MgMnGeO$_4$ (space group Imma) was studied in r2SCAN+U, where its magnetic moment equals 0.00 μB/formula unit. MnS2 (space group P-3m1) was studied in r2SCAN-L (remark: other calculations of this phase find no net moment), where its magnetic moment equals 2.97 μB/formula unit. Within DFT-r2SCAN, Zr$_2$W$_3$Re (space group R$\bar{3}$m) is found to have a magnetic moment of 0.00 μB/formula unit. Within DFT-PBE, Sr$_4$Ti$_2$NbSnO$_{12}$ (space group I4/mmm) (remark: another spin order may be lower) is found to have a magnetic moment of 0.58 μB/formula unit. Na2MgSiO4 (space group Pc) was studied in DFT-r2SCAN, where its magnetic moment equals 0.00 μB/formula unit. Cs$_3$Ti$_5$O$_{11}$ (space group P2$_1$/m) was studied in DFT-r2SCAN (remark: the magnetic order is undecided), where its magnetic moment equals 0.44 μB/formula unit. LaIr2GeSi (space group I4mm) was studied in DFT-r2SCAN, where its magnetic moment equals 0.00 μB/formula unit. ZrMnCoIr (space group F$\bar{4}$3m) was studied in DFT-r2SCAN, where its magnetic moment equals 5.15 μB/formula unit. Within DFT-PBE, Fe6AlSi (space group P4/mmm) is found to have a magnetic moment of 11.0 μB/formula unit. Within DFT-r2SCAN, Li$_4$Rh$_8$Sn$_3$ (space group Pm$\bar{3}$m) is found to have a magnetic moment of 0.00 μB/formula unit. Within AM05, D019 MoCo$_3$ (remark: other calculations of this phase find no net moment) is found to have a magnetic moment of 0.82 μB/formula unit. Within DFT-r2SCAN, Hf$_3$Ti$_2$CrN$_6$ (space group Pm) (remark: doubtful: the run may have ended in a false, metastable or unconverged electronic or spin state; another spin order may be lower) is found to have a magnetic moment of 0.53 μB/formula unit. Within DFT-r2SCAN, Fe$_{13}$Ti$_7$O$_{30}$ (space group P1) is found to have a magnetic moment of 0.00 μB/formula unit. CaCr2O4 (space group Fd-3m) was studied in r2SCAN+rVV10, where its magnetic moment equals 0.00 μB/formula unit. Within DFT-r2SCAN, Ga$_3$AlO$_6$ (space group Pna2$_1$) is found to have a magnetic moment of 0.00 μB/formula unit. bismuth oxide (space group I2$_1$3) was studied in DFT-r2SCAN, where its magnetic moment equals 0.00 μB/formula unit. Within DFT-r2SCAN, W$_4$Cr$_9$ (space group R$\bar{3}$m) is found to have a magnetic moment of 0.00 μB/formula unit. V$_2$Mo$_4$FeNi$_6$ (space group R$\bar{3}$m) was studied in DFT-PBE, where its magnetic moment equals 0.00 μB/formula unit. Lu2ZnPtO6 (space group P21/c) was studied in DFT-r2SCAN, where its magnetic moment equals 0.00 μB/formula unit. LaFe$_6$Pd$_2$TlSb$_{24}$ (space group P2) was studied in DFT-PBEsol, where its magnetic moment equals 0.00 μB/formula unit. CuSi2O5 (space group C2/m) was studied in r2SCAN+U+rVV10 (remark: the magnetic order is undecided), where its magnetic moment equals 1.00 μB/formula unit. Fe3Co2Ni (space group P4mm) was studied in DFT-r2SCAN (remark: another spin order may be lower), where its magnetic moment equals 12.35 μB/formula unit. Within DFT-r2SCAN, strontium nickel niobate (space group P$\bar{3}$c1) is found to have a magnetic moment of 0.00 μB/formula unit. potassium barium phosphate (space group Pnma) was studied in DFT-r2SCAN, where its magnetic moment equals 0.00 μB/formula unit. Within DFT-PBEsol, HgCrF6 (space group R-3) (remark: other calculations of this phase find no net moment) is found to have a magnetic moment of 2.0 μB/formula unit. Within DFT-PBEsol, fluorite-type CuAl2 (space group Fm-3m) is found to have a magnetic moment of 0.00 μB/formula unit. Within DFT (LDA), Ag$_2$CdVTe$_4$ (space group I$\bar{4}$2m) (remark: another spin order may be lower) is found to have a magnetic moment of 1.00 μB/formula unit. Within DFT-PBE, Cr$_2$RhB$_2$ (space group Pnnm) is found to have a magnetic moment of 0.02 μB/formula unit. Within DFT-r2SCAN, Ac2ZnTiO6 (space group Fm-3m) is found to have a magnetic moment of 0.00 μB/formula unit. Ti$_2$MnFePt$_2$Al$_2$ (space group P$\bar{4}$m2) was studied in DFT-PBEsol (remark: other calculations of this phase find no net moment), where its magnetic moment equals 0.98 μB/formula unit. Rb$_2$(N$_3$)I (space group P4/mbm) was studied in rev-vdW-DF2, where its magnetic moment equals 0.00 μB/formula unit. Within DFT-r2SCAN, Ti$_3$ON$_3$ (space group I$\bar{4}$3m) is found to have a magnetic moment of 0.00 μB/formula unit.